Crystal & Space group & System & Theory & Remark & Result \\
\hline
ScNiZn & Cmcm & - & r2SCAN & - & imaginary dielectric function ε_2 (interband only) at 3 eV 13; imaginary dielectric function ε_2 (interband only) at 5 eV 7.9 \\
tetragonal Co8Si & I4/mmm & - & r2SCAN & - & C11 374 GPa; C12 67.3 GPa; C13 172 GPa; C33 260 GPa; C44 146 GPa; C66 35.3 GPa \\
orthorhombic LaO9V3 & C2221 & - & r2SCAN & - & shear modulus of elasticity 19.4 GPa; Young's modulus (Y) 49.9 GPa; Poisson's ratio ν 0.29; density 3.44 g/cc; bulk modulus −V(∂P/∂V) 36.6 GPa; elastic anisotropy index Aᵁ 2.1 \\
orthorhombic CoCuS4Sn & Imma & electrons in the conduction band & r2SCAN + spin-orbit coupling & The undoped crystal's own electrons and holes change the coefficient by 10 μV/K or more up to 10¹⁹ per cm³ at 600 K and up to 10²⁰ at 900 K, and the second set's often at heavier doping and lower temperature too. Those values hang on the gap, and on giving electrons and holes the same relaxation time. r2SCAN usually makes a gap too narrow & peak relaxation-time-normalized power factor at room temperature 17 ×10¹⁰ W/(m K² s); peak relaxation-time-normalized power factor at 600 K 46 ×10¹⁰ W/(m K² s); peak relaxation-time-normalized power factor at 900 K 70 ×10¹⁰ W/(m K² s) \\
Y5Sc4Mg & P2/m & - & r2SCAN & metallic, and in good metals electrons carry most of the heat & bulk-to-shear modulus ratio 1.67; P-wave velocity V_P 4.70 km s⁻¹; transverse sound velocity 2.71 km s⁻¹; mean sound speed 3.01 km s⁻¹; θ_D 292 K; κ_L,min 0.60 W m-1 K-1 \\
AgIn2PSe2 & I-4m2 & C on P's site & HSE06 & - & ε(−/0) − E_v 0.06 eV; E_c − ε(−/0) 0.79 eV \\
tetragonal ScSiTi & P4/nmm & - & WC & - & E_f -0.7 eV/atom \\
LaPt5/c-BN(001) metal-semiconductor junction & - & - & r2SCAN & - & specific interfacial energy 3.59 J/m^2 \\
PdNiGe & P4/nmm & +1.5% uniaxial strain along [110], other dimensions held & PET-OMat-S (machine-learned potential) & - & lowest q = 0 optical phonon frequency ν_opt (minus sign if imaginary) 89.25 1/cm \\
tetragonal AgInS4Zn2 & I-42m & - & WC & - & E_f -0.6 eV/atom \\
La4SnAsSe2 & P2/m & - & r2SCAN+rVV10 & - & mean atomic volume 30 Å³/atom \\
RbNaRhCl6 & P312 & - & r2SCAN+rVV10 shifted to the HSE06 gap & - & n_⊥c (λ = 589 nm) 1.86; real part of the refractive index for E ∥ c at 589 nm 2.20 \\
La6Pd2C & P21/c & - & r2SCAN & metallic, and in good metals electrons carry most of the heat & bulk-to-shear modulus ratio 3.96; P-wave velocity V_P 2.80 km s⁻¹; transverse sound velocity 1.22 km s⁻¹; mean sound speed 1.37 km s⁻¹; θ_D 133 K; κ_L,min 0.31 W m-1 K-1 \\
BaRh2O6 & P-31m & on the lattice of CaRh2O6 & MACE-MPA-0 (machine-learned potential) & without LO-TO splitting & highest-frequency Γ mode without LO–TO splitting 664 1/cm \\
C20H17ClN2O4 & P1 & at 4 GPa & vdW-DF-cx & - & computed electronic band gap 3.1 eV \\
trigonal In6PbSr2 & P-3m1 & - & PBEsol & - & second-order elastic constant C33 59.69 GPa; second-order elastic constant C44 15.39 GPa; polycrystalline Poisson's ratio ν (Hill average) 0.336; polycrystalline longitudinal sound velocity 2.954 km s⁻¹; transverse sound velocity v_t of the polycrystalline aggregate 1.468 km s⁻¹; Debye temperature Θ_D from the average sound velocity 160.4 K \\
monoclinic CuLiP6Si4 & Cm & - & PBEsol & - & E_f -0.3 eV/atom \\
tetragonal Ir5VW4 & P4/mmm & - & r2SCAN & - & modulus of the V atomic spin moment with SO coupling 0.42 Bohr magnetons \\
trigonal aluminum monotelluride (AlTe) & P-3m1 & - & LDA & - & mean atomic volume 30 Å³/atom \\
rhombohedral NS3Te3Y8 & R-3m & - & r2SCAN+rVV10 & - & mean Y Bader volume 18.3 Å³; mean N Bader volume 18.2 Å³; mean Te Bader volume 40.9 Å³; mean S Bader volume 29.6 Å³ \\
tetragonal Ca6O2Sb3 & I4/mmm & - & r2SCAN+rVV10 & - & shear modulus of elasticity 23.8 GPa; Young's modulus (Y) 62.3 GPa; Poisson's ratio ν 0.31; density 3.86 g/cc; bulk modulus −V(∂P/∂V) 53.5 GPa; elastic anisotropy index Aᵁ 1.6 \\
tetragonal titanium dioxide (TiO2) & P42/mnm & diffusion of interstitial Ge, rutile, charge state +4 & HSE06 & The test that the top is a first-order saddle didn't settle & migration energy along [0 0 1] 0.25 eV \\
SrIrSi & P213 & As substituting for Si, 1 in 8 & PBEsol & - & substitutional energy -0.3 eV \\
tetragonal Cr5Ta3 & P4/mmm & - & MACE-MPA-0 (machine-learned potential) & - & second-order elastic constant C44 61.89 GPa; polycrystalline Poisson's ratio ν (Hill average) 0.341; polycrystalline longitudinal sound velocity 5.428 km s⁻¹; transverse sound velocity v_t of the polycrystalline aggregate 2.665 km s⁻¹; Debye temperature Θ_D from the average sound velocity 367.7 K \\
rhombohedral ordered Sr0.375Ca0.625Te & R-3m & T/K = 600 & r2SCAN+rVV10 & - & upper cut-off frequency enclosing 50% of the integrated spectral thermal conductivity κ(ω) 47 1/cm; upper cut-off frequency enclosing 90% of the integrated spectral thermal conductivity κ(ω) 91 1/cm \\
monoclinic Ir5OsRuW5 & P2/m & - & r2SCAN & - & K_0 362 GPa \\
triclinic Se9Ti2 & P-1 & - & r2SCAN and r2SCAN+rVV10 & - & ion-clamped dielectric constant 8.82; lattice contribution to the static dielectric constant 7.00; refractive index n 2.97; refractive index anisotropy (Δn) 0.849; reflectivity below the band gap 0.246; high-frequency polarizability α_∞ 48.7 Å³ per formula unit \\
crystalline Ti3TaN4/a-HfSiO4 interface, interfacial oxygen 4.5 nm⁻² & - & - & r2SCAN & a learned potential made the glass; this method failed its lab check & effective workfunction Φ_eff 5.584 eV \\
rock-salt PbTe & Fm-3m & electrons & HSE06 + spin-orbit coupling & - & Seebeck coefficient at room temperature and a carrier concentration of 1e+18 cm⁻³ -248 uV/K; Seebeck coefficient at room temperature and a carrier concentration of 1e+19 cm⁻³ -101 uV/K; Seebeck coefficient at room temperature and a carrier concentration of 1e+20 cm⁻³ -40 uV/K \\
amorphous Ge38Se62 & - & - & r2SCAN+rVV10 & a learned potential made the glass & harmonic c_V at 100 K 0.221 kJ/(kg K); harmonic c_V at 150 K 0.266 kJ/(kg K); harmonic c_V at 200 K 0.289 kJ/(kg K); harmonic c_V at 250 K 0.301 kJ/(kg K); harmonic c_V at room temperature 0.308 kJ/(kg K); harmonic c_V at 400 K 0.315 kJ/(kg K) \\
orthorhombic CuNi & Pmma & - & LDA & doubtful & avg. Fermi velocity v_F 1.963 10⁵ m/s \\
double perovskite Ba2MoO6Zn & - & T/K = 300 & r2SCAN & - & 50% quantile of the κ_L-weighted phonon frequency distribution for a 100 nm grain size 101 1/cm; 90% quantile of the κ_L-weighted phonon frequency distribution for a 100 nm grain size 354 1/cm \\